Calculations on rhombohedral Zn4STe3 (space group R3m) with DFT-LDA yield a calculated smallest direct gap of 0.390 eV.

Calculations on NaB6C (space group Amm2) with rMGGAC yield a calculated smallest direct gap of 1.969 eV.

Calculations on Nb2Co2GaSb (space group I-42d) with r²SCAN+rVV10 yield a calculated smallest direct gap of 0.995 eV.

Calculations on trigonal Cs2Li4UO6 (space group P-3m1) with MN12-SX yield a calculated smallest direct gap of 4.570 eV.

Calculations on the (100) surface of Pb4SnS5 (space group I4/m) (4.6 Å film) with GGA-PBEsol yield a calculated smallest direct gap of 0.300 eV.

Calculations on orthorhombic SrSbNO2 (space group Ima2) with evGW@r²SCAN yield a calculated smallest direct gap of 1.972 eV.

Calculations on trigonal Ba2SrAs2 (space group P-3m1) (+1.5% (0001) biaxial strain) with mBJ yield a calculated smallest direct gap of 1.320 eV.

Calculations on trigonal MoSeTe (space group P-3m1) with r²SCAN+D3(BJ) yield a calculated smallest direct gap of 0.512 eV.

Calculations on rhombohedral KTlO (space group R-3m) with HSE06+D3 yield a calculated smallest direct gap of 2.449 eV.

Calculations on cubic LiLuNiGe (space group F-43m) with EV93 yield a calculated smallest direct gap of 0.986 eV.

With GW (G0W0@HSE06), we obtain for hexagonal MgCdZnSe3 (space group P6_3mc) (external pressure of 1.5 GPa) a calculated smallest direct gap of 2.690 eV and a median energy of the optical transitions of 7.229 eV.

With B3PW91, we obtain for rhombohedral MgSiO3 (magnesium metasilicate) (space group R32) a calculated smallest direct gap of 7.677 eV. When MgSiO3 (enstatite, Pbca) is measured, the band gap is 8.8 eV (300 K, normal-incidence specular reflectance).